First-principles data

| formula | space group | theory | result |
|---|---|---|---|
| rhombohedral Ni$_3$O$_8$ | R-3 | r²SCAN+U | net moment 0.1 μB per atom |
| monoclinic TiZr$_2$Pb$_3$O$_9$ | Cm | r2SCAN meta-GGA | powder d 6.11 pm/V; largest d with pump and harmonic polarised alike 10.4 pm/V; Miller ratio 0.061 pm/V |
| NdCu2In | Fm-3m | r2SCAN meta-GGA | plasma frequency 4.43 eV; rms Fermi velocity 6.66 ×10⁵ m/s; resistivity times mean free path 17.2 ×10⁻¹⁶ Ω m² |
| IrSiS | P21/c | r2SCAN meta-GGA | band gap's slope at 300 K -0.40 meV/K; band gap's zero point shift -91 meV; band gap's shift at 300 K -164 meV; band gap's change from 0 to 300 K -73 meV; mean electronic permittivity 13.20 |